Computed values

| Crystal | Symmetry | System | Theory | Remark | Result |
|---|---|---|---|---|---|
| Sr3Ga2P4 | C2/c | P vacancy, 8f (0.16, 0.08, 0.58), growth conditions giving the lowest defect formation energy | r2SCAN with HSE06 band edges | further charges may be stable | formation energy with Fermi level at valence band top (charge +3) 0.49 eV; formation energy with Fermi level at valence band top (charge +2) 0.60 eV; formation energy with Fermi level at valence band top (charge +1) 0.79 eV; formation energy with Fermi level at valence band top (charge 0) 1.69 eV; formation energy with Fermi level at valence band top (charge -1) 2.71 eV |
| NH4CsF2 | Pnma | S-on-F substitution, 4c position, (x, y, z) = (0.26, 0.25, 0.5), μi fixed by equilibrium with the crystal's decomposition products | r2SCAN with HSE06 band edges | further charges may be stable | formation energy with Fermi level at valence band top (charge +3) -5.90 eV; formation energy with Fermi level at valence band top (charge +2) -3.33 eV; formation energy with Fermi level at valence band top (charge +1) -1.16 eV; formation energy with Fermi level at valence band top (charge 0) 1.98 eV; formation energy with Fermi level at valence band top (charge -1) 6.31 eV |
| BiGeTe3 | P-31m | As-on-Te substitution, at the chemical potential limit most favorable to the defect | r2SCAN+rVV10 with HSE06 band edges | - | formation energy with Fermi level at valence band top (charge 0) 0.81 eV; formation energy with Fermi level at valence band top (charge -1) 0.82 eV |
| scheelite SrWO4 | I41/a | Li on Sr's site, in the growth that favours it most | r2SCAN with HSE06 band edges | - | formation energy with Fermi level at valence band top (charge +1) 1.93 eV; formation energy with Fermi level at valence band top (charge 0) 2.66 eV; formation energy with Fermi level at valence band top (charge -1) 3.79 eV |
| Ag3PS4 (silver tetrathiophosphate) | Pmn2_1 | Br-on-S substitution, 4b position, fractional coordinates 0.22, 0.66, 0.57, optimal growth conditions for forming the defect | r2SCAN with HSE06 band edges | - | formation energy with Fermi level at valence band top (charge +1) 0.14 eV; formation energy with Fermi level at valence band top (charge 0) 1.38 eV; formation energy with Fermi level at valence band top (charge -1) 2.38 eV |
| zinc-blende GeSi | F-43m | Ru on Ge's site, in the growth that favours it most | r2SCAN with HSE06 band edges | further charges may be stable | formation energy with Fermi level at valence band top (charge 0) 2.44 eV; formation energy with Fermi level at valence band top (charge -1) 3.27 eV; formation energy with Fermi level at valence band top (charge -2) 4.39 eV; formation energy with Fermi level at valence band top (charge -3) 6.04 eV |
| 1T-zirconium(IV) selenide | - | Zr self-interstitial, at the chemical potential limit most favorable to the defect | r2SCAN+rVV10 with HSE06 band edges | further charges may be stable | formation energy with Fermi level at valence band top (charge +4) -3.47 eV; formation energy with Fermi level at valence band top (charge +3) -2.65 eV; formation energy with Fermi level at valence band top (charge +2) -1.76 eV; formation energy with Fermi level at valence band top (charge +1) -0.83 eV; formation energy with Fermi level at valence band top (charge 0) 0.12 eV |
| olivine-type Mg2SiSe4 | - | Se self-interstitial, at the chemical potential limit most favorable to the defect | r2SCAN with HSE06 band edges | - | formation energy with Fermi level at valence band top (charge +4) 1.44 eV; formation energy with Fermi level at valence band top (charge +3) 1.16 eV; formation energy with Fermi level at valence band top (charge +2) 0.79 eV; formation energy with Fermi level at valence band top (charge +1) 1.14 eV; formation energy with Fermi level at valence band top (charge 0) 1.64 eV; formation energy with Fermi level at valence band top (charge -1) 4.38 eV |